Simulation summary

Al6MoO12 (space group R-3) | r2SCAN+D3(BJ) | conventional cell volume (hexagonal axes) 510.2 Å³ | number of atoms in the cell 57 | volume per atom 8.950 Å³
tetragonal MgHg2ZnSe4 (space group I-42m, no. 121) | PBEsol | conventional cell volume 424.0 Å³ | number of atoms in the cell 16 | volume per atom 26.50 Å³
orthorhombic HfScCoNi (space group Amm2, no. 38) | r2SCAN+rVV10 | conventional cell volume 124.9 Å³ | number of formula units Z 2 | volume per atom 15.61 Å³
tetragonal YMn2Sn2 (space group I4/mmm, no. 139) | HSE06 (remark: not the ground state) | conventional cell volume (10 atoms) 231.2 Å³
monoclinic Mo2O5 (space group C2/m, no. 12) | r2SCAN+U | conventional cell volume 192.9 Å³ | number of atoms in the cell 14 | volume per atom 13.78 Å³
Sr4CuCrO6 (space group Cmcm) | PBE+U | conventional cell volume 746.4 Å³ | number of formula units Z 4
orthorhombic Pd8AuSn2 (space group Immm, no. 71) | PBEsol | conventional cell volume (22 atoms) 356.7 Å³
monoclinic TiTaNbSi6 (space group P2, no. 3) | LDA | conventional cell volume 125.3 Å³ | number of formula units Z 1 | volume per atom 13.92 Å³
trigonal Ba2CN2H2 (space group P-3m1, no. 164) | PBEsol | conventional cell volume (7 atoms) 140.4 Å³
orthorhombic YNi4Al (space group Cmmm, no. 65) | HSE06 | conventional cell volume (Z = 2) 166.2 Å³
tetragonal Cu16Cd8ThSi7Te32 (space group P-42m, no. 111) | HSEsol | conventional cell volume (Z = 1) 1781 Å³
hexagonal diamond Sn (space group P63/mmc) | r²SCAN | conventional cell volume (4 atoms) 141.5 Å³
hcp Fe (space group P63/mmc, no. 194) | PET-OMat-S (machine-learned potential) | conventional cell volume 20.41 Å³ | number of atoms in the cell 2
trigonal La2YLuO6 (space group P3m1, no. 156) | PBE | conventional cell volume (10 atoms) 150.7 Å³
orthorhombic BeBr2 (space group Ibam, no. 72) | PET-OMAD-S+D3(BJ) (machine-learned potential) | conventional cell volume 292.5 Å³ | number of atoms in the cell 12
PbSbTe2 (space group P4/mmm) | r²SCAN | conventional cell volume 132.4 Å³ | number of atoms in the cell 4
trigonal CsSnSbI6 (space group P312, no. 149) | r2SCAN+rVV10 | conventional cell volume 444.1 Å³ | number of atoms in the cell 9
tetragonal GeC (space group P-4m2, no. 115) | r²SCAN | conventional cell volume 99.98 Å³ | number of atoms in the cell 8 | volume per atom 12.50 Å³
hexagonal NbP (space group P-6m2, no. 187) | PET-OMAD-S (machine-learned potential) | conventional cell volume 31.07 Å³ | number of formula units Z 1
tetragonal LaIr2GaSn (space group P4/nmm, no. 129) | r²SCAN | conventional cell volume 203.4 Å³ | number of atoms in the cell 10
Cu3TeS3F (space group R3m) | PBEsol | conventional cell volume (hexagonal axes, 24 atoms) 432.6 Å³
V2Co (space group Fmmm) | r2SCAN+rVV10 | conventional cell volume 143.4 Å³ | number of atoms in the cell 12
rock salt InTe | PET-MAD-S 1.6 (machine-learned potential) | conventional cell volume 242.5 Å³ | number of atoms in the cell 8
monoclinic V5F17 (space group C2/m, no. 12) | r2SCAN+U | conventional cell volume 789.8 Å³ | number of formula units Z 2 | volume per atom 17.95 Å³